compound, space group, functional, remark, result
Gd2NHCl2, #49, PBE, -, cell volume 217.6 Å³; number of atoms in the cell 12
Ni8BC3, #89, BEEF-vdW, -, unit cell volume (12 atoms) 106.1 Å³; volume per atom 8.844 Å³
Li2TlB2, #166, r2SCAN+rVV10, -, cell volume (hexagonal axes) 205.8 Å³; number of formula units Z 3
RbKNaAs, #216, HSE06, -, unit cell volume (16 atoms) 486.3 Å³
Nb3Cr, #123, r²SCAN, -, unit-cell volume 65.35 Å³; number of atoms in the cell 4
Mo3Si4C7, #160, PBEsol, -, cell volume (hexagonal axes) 473.1 Å³; number of atoms in the cell 42
CaYBiSe4, P2/m, r2SCAN+rVV10, -, conventional cell volume 198.5 Å³; number of formula units Z 1; volume per atom 28.35 Å³
ScAlN2, #141, PBE, -, unit cell volume 162.2 Å³; number of formula units Z 4; volume per atom 10.14 Å³
rock-salt SnAs, -, r²SCAN, -, conventional cell volume (8 atoms) 190.2 Å³; volume per atom 23.77 Å³
Ag2ScPd2, #12, PBEsol, -, conventional cell volume 162.7 Å³; number of atoms in the cell 10; volume per atom 16.27 Å³
Pt2S2SeTe, #8, PBE+D3(BJ), -, unit cell volume (24 atoms) 472.6 Å³
Cu2CdGeS4, I-42m, PBEsol, -, conventional cell volume 311.4 Å³; number of atoms in the cell 16
ordered InSe0.25S0.75, #1, HSE06+D3, doubtful: it relaxed to a cell whose proportions differ from the given one's by over 8%, unit cell volume (8 atoms) 208.3 Å³
LiO2Cl, #138, HSE06+D3, -, volume of the conventional unit cell 224.6 Å³; number of formula units Z 4
Ba3Pd2Bi12, #139, PBE, -, unit cell volume 1114 Å³; number of atoms in the cell 34; volume per atom 32.76 Å³
CsBa2SnS4Cl, P21/c, PBEsol, -, volume of the unit cell (36 atoms) 1083 Å³
Pb7PtTi16O40, #38, r2SCANh, -, volume of the unit cell (128 atoms) 1784 Å³
FePt2Ni, C2/m, MACE-MPA-0 (machine-learned potential), -, volume of the unit cell (Z = 2) 110.2 Å³; volume per atom 13.78 Å³
GaAlB2N4, #8, r²SCAN, -, volume of the conventional unit cell 132.9 Å³; number of formula units Z 2
La2MgZnN, #123, PBEsol, -, unit cell volume 109.5 Å³; number of atoms in the cell 5
ZrV2C, #194, PBEsol, -, cell volume V (8 atoms) 107.6 Å³; volume per atom 13.45 Å³
MgMo2Si2, #127, BLYP, -, conventional cell volume 153.4 Å³; number of atoms in the cell 10
CaO2, #15, HSE06, -, unit cell volume (12 atoms) 152.8 Å³
KBiZr2O6, #38, SevenNet-l3i5 (machine-learned potential), -, cell volume (Z = 2) 300.8 Å³; volume per atom 15.04 Å³